DFT results

[DFT-HSE06] (001)-oriented NaInI4 surface in P2_1/c, top layer I, then I and Na, from the bulk band edges: surface ionization energy = 6.9 eV
[DFT-HSE06] matlockite-type NdOCl, Nd_i (remark: 4f levels left out): transition level above valence band (+3/+2) = 3.60 eV, transition level below conduction band (+3/+2) = 2.46 eV, transition level above valence band (+2/+1) = 3.80 eV, transition level below conduction band (+2/+1) = 2.27 eV, transition level above valence band (+1/0) = 4.81 eV, transition level below conduction band (+1/0) = 1.26 eV
[r2SCAN+rVV10] Ba3PuTe4 in Cmmm: magnetic moment = 0.7 μB per atom
[DFT-r2SCAN] La4ZnIn2 in R-3m: mean Bader basin volume (La) = 29.4 Å³, mean Bader basin volume (Zn) = 27.2 Å³, mean Bader basin volume (In) = 43.6 Å³
[r2SCAN+rVV10] film of pyrochlore Bi2Ir2O7(111) on rhombohedral InSe(0001): shortest distance across = 2.60 Å, interface dipole = -0.274 eV
[optB86b-vdW] V3ZnC2 in P6_3/mmc: density of states within about 0.4 eV of the Fermi level = 0.577 states/eV per atom
[DFT-HSE06] Al4GeO8 in C2/m: calculated least direct gap = 6.01 eV, calculated band gap with spin-orbit coupling = 5.95 eV
[r2SCAN shifted to the HSE06 gap] MgGe(BO3)2 in R-3: refractive index at long wavelengths = 1.74, electronic permittivity = 3.02, refractive index at 589 nm = 1.75, birefringence at long wavelengths = 0.082, birefringence at 589 nm = 0.085, Abbe number = 74